Computed values

Crystal & Space group & Case & Functional & Remark & Result \\
\hline
amorphous ZrO2 & - & interstitial Cu, mean over sites & HSE06 & this method failed its lab check; a learned potential made the glass & acceptor ionization energy (-1/0) 4.05 eV; trap depth Ec − Et (-1/0) 1.15 eV; trap level Et − Ev (-1/+1) 4.28 eV; trap depth Ec − Et (-1/+1) 0.93 eV \\
cinnabar-type mercury(II) selenide & - & substitutional In on the Hg site & r2SCAN+rVV10 with HSE06 band edges & further charges may be stable & trap level Et − Ev (0/+1) 1.41 eV; donor ionization energy (0/+1) 0.02 eV \\
hexagonal lanthanum sesquioxide & - & Si-O pair (Si(La)–O(i)) & HSE06 & - & trap level Et − Ev (+2/+3) 0.55 eV; trap depth Ec − Et (+2/+3) 4.76 eV; trap level Et − Ev (+1/+2) 1.05 eV; trap depth Ec − Et (+1/+2) 4.26 eV; trap level Et − Ev (-1/+1) 1.67 eV; trap depth Ec − Et (-1/+1) 3.63 eV \\
CaAl4O7 (monocalcium dialuminate) & C2/c, #15 & substitutional Li on the Ca site & r2SCAN with HSE06 band edges & - & acceptor ionization energy (-1/0) 0.92 eV; trap depth Ec − Et (-1/0) 4.90 eV \\
InGaZnO4 & P2/m & N on O's site next to a vacancy of Ga, an ordered alloy & r²SCAN & the host may rearrange around N_O–v_Ga(+2); the host may rearrange around N_O–v_Ga(+1) & trap level Et − Ev (+1/+2) 1.05 eV \\
wurtzite AlN & P63mc & Li on Al's site next to a vacancy of N & HSE06 & - & trap level Et − Ev (+1/+2) 0.32 eV; trap depth Ec − Et (+1/+2) 5.28 eV; trap level Et − Ev (0/+1) 1.94 eV; donor ionization energy (0/+1) 3.65 eV; acceptor ionization energy (-1/0) 2.07 eV; trap depth Ec − Et (-1/0) 3.53 eV \\
CaY2ZrO6 & R3 & Co on Zr's site & HSE06 & further charges may be stable & trap level Et − Ev (+1/+2) 0.32 eV; trap depth Ec − Et (+1/+2) 5.91 eV; trap level Et − Ev (0/+1) 0.81 eV; donor ionization energy (0/+1) 5.42 eV; acceptor ionization energy (-1/0) 1.58 eV; trap depth Ec − Et (-1/0) 4.65 eV \\
Li2SnSe3 & Cc & Sn vacancy & HSE06 & - & trap level Et − Ev (+1/+2) 0.72 eV; trap depth Ec − Et (+1/+2) 1.49 eV; trap level Et − Ev (0/+1) 0.88 eV; donor ionization energy (0/+1) 1.33 eV; trap level Et − Ev (-2/0) 1.61 eV; trap depth Ec − Et (-2/0) 0.60 eV \\
CdSO4·H2O & P2_1/c, #14 & substitutional Li on the Cd site & DD-RSH-CAM & further charges may be stable & acceptor ionization energy (-1/0) 2.51 eV; trap depth Ec − Et (-1/0) 5.81 eV \\
Si2ON2 & Cmc21 & Al on Si's site & r2SCAN with HSE06 band edges & further charges may be stable & acceptor ionization energy (-1/0) 1.43 eV; trap depth Ec − Et (-1/0) 5.18 eV \\
CsK2HoP2O8 & P-3m1, #164 & O vacancy, crystallographic site 2d, x/a = 1/3, y/b = 2/3, z/c = 0.92 & HSE06 & further charges may be stable; 4f levels left out & trap level Et − Ev (+1/+2) 1.57 eV; trap depth Ec − Et (+1/+2) 5.23 eV; trap level Et − Ev (0/+1) 2.50 eV; donor ionization energy (0/+1) 4.31 eV \\
InAl3N4 & Cm & interstitial Al & HSE06 & further charges may be stable & trap level Et − Ev (0/+1) 3.46 eV; donor ionization energy (0/+1) 0.04 eV \\